Computed values

Formula, Symmetry, Method, Result
Ce3Cu4As4O2, I4/mmm, r2SCAN meta-GGA, shortest Ce–O bond length 2.35 Å; shortest Cu–As bond length 2.42 Å; shortest Ce–As bond length 3.13 Å
Rb2NpF7, C2/c, r²SCAN+U, shortest Np–F bond length 2.14 Å; shortest Rb–F bond length 2.79 Å
La4SnSe3, I4/mmm, r²SCAN+rVV10, shortest La–Se bond length 3.06 Å; shortest La–Sn bond length 3.11 Å
Sc6PtAs2S3, C2/m, r2SCAN meta-GGA, shortest Sc–S bond length 2.63 Å; shortest Sc–As bond length 2.67 Å; shortest Sc–Pt bond length 2.67 Å